r2SCAN meta-GGA predicts that Pd₂MgLa₃ (P4/mmm) has a La 5d orbital occupancy per atom of 2.3, an occupied La 5d band center relative to the Fermi level of -1.88 eV, a La 4f orbital occupancy per atom of 0.2, an occupied La 4f band center relative to the Fermi level of -1.75 eV, a Pd 4d orbital occupancy per atom of 9.2 and an occupied Pd 4d band center relative to the Fermi level of -3.28 eV.
r2SCAN meta-GGA predicts that AuCaSb (P6₃/mmc) has a ⟨q_Bader⟩(Ca) of 1.47 e, a ⟨q_Bader⟩(Au) of -0.93 e and a ⟨q_Bader⟩(Sb) of -0.55 e.
r2SCAN meta-GGA predicts that Au₆CaSr₅ (Immm) has an Au 5d orbital occupancy per atom of 9.9 and an occupied Au 5d band center relative to the Fermi level of -4.64 eV.
r2SCAN meta-GGA predicts that In₂Au₈Mn (Immm) has a bulk resistivity times mean free path along the axis where the product is largest of 12.8 ×10⁻¹⁶ Ω m² and a charge-current spin polarization P_j of 24 %.
r2SCAN meta-GGA gives ScVSn (P4/nmm) (remark: The state that began with all its spins parallel has moments of quite other sizes, and lies 174 meV per spin above this order in r2SCAN, which is far less than in the model. So its spins don't follow the model, and none of these values can be relied on) a Néel temperature of 710 K, a mean-field critical temperature of 1260 K, a Curie-Weiss temperature θ_CW of -2140 K, a magnon energy bandwidth of 317 meV, a maximum magnon velocity of 130 km s⁻¹ and a minimum spin-wave velocity of 99 km s⁻¹.
r2SCAN meta-GGA predicts that SrTe (strontium telluride) (P6₃/mmc) has a volume per atom of 38 Å3/atom.
r2SCAN meta-GGA predicts that Na3In3RhO8 (R-3m) has a V_zz(Na) of -0.64 ×10²¹ V/m², an electric field gradient asymmetry η at the sodium nucleus of 0.17, a magnitude of the Na quadrupole coupling constant of 1.62 MHz, a Na NQR frequency ν_NQR (highest line) of 0.812 MHz, a V_zz(In) of 8.29 ×10²¹ V/m² and an electric field gradient asymmetry η at the indium nucleus of 0.18.
r2SCAN+rVV10 predicts that amorphous 19In₂O₃-35.7ZnO-27.4ZrO₂-17.9HfO₂ (mol%) (remark: a learned potential made the glass) has a phonon heat capacity C_v(100 K) in the harmonic approximation of 0.172 J g⁻¹ K⁻¹, a phonon heat capacity C_v(150 K) in the harmonic approximation of 0.252 J g⁻¹ K⁻¹, a phonon heat capacity C_v(200 K) in the harmonic approximation of 0.313 J g⁻¹ K⁻¹, a phonon heat capacity C_v(250 K) in the harmonic approximation of 0.356 J g⁻¹ K⁻¹, a phonon heat capacity C_v(300 K) in the harmonic approximation of 0.387 J g⁻¹ K⁻¹ and a phonon heat capacity C_v(400 K) in the harmonic approximation of 0.425 J g⁻¹ K⁻¹.